Computed values

RaSi7P10 in P1, no. 1
functional: DFT-r2SCAN
conventional cell volume: 376.7 Å³
number of atoms in the cell: 18
volume per atom: 20.93 Å³